{"formula": "monoclinic C6H6NO6PZn", "sg": "P21/m", "xc": "DFT-HSE06", "high-frequency dielectric constant": 2.71, "refractive index": 1.65, "optical birefringence": 0.278, "reflectance in the transparent region below the gap": 0.060, "electronic contribution to the polarizability [Å³ per formula unit]": 18.3}
{"formula": "orthorhombic CaAlBS4", "sg": "Ama2", "xc": "DFT-r2SCAN", "shear modulus G [GPa]": 30, "elastic modulus (E) [GPa]": 74}
{"formula": "Si21.7Mg15.1Al1.9O61.3 glass", "xc": "DFT-r2SCAN", "remark": "a learned potential made the glass", "formation energy per atom (ΔEf) [eV/atom]": -2.942}
{"formula": "cubic TiNiCuAl", "sg": "F-43m", "case": "at 4 GPa", "xc": "DFT-HSE06", "lowest zone-centre optic mode frequency (negative when imaginary) [cm-1]": 140.4}
{"formula": "CrSCl", "case": "freestanding sheet, two layers, parallel, Cl over Cr", "xc": "TM", "remark": "doubtful", "calculated minimum direct band gap [eV]": 1.359}
{"formula": "monoclinic Ag2Ga2S3Te", "sg": "C2", "case": "+1.5% biaxial strain in the (001) plane", "xc": "DD-RSH-CAM", "calculated minimum direct band gap [eV]": 2.180}
{"formula": "monoclinic YLuC3N6", "sg": "Cm", "xc": "PET-OMAD-S (machine-learned potential)", "remark": "without LO-TO splitting", "maximum zone-center phonon frequency (no LO-TO splitting) [cm-1]": 2085}
{"formula": "tetragonal AgMgInF6", "sg": "P42nm", "xc": "DFT-r2SCAN", "effective mass of electrons [m0]": 0.53}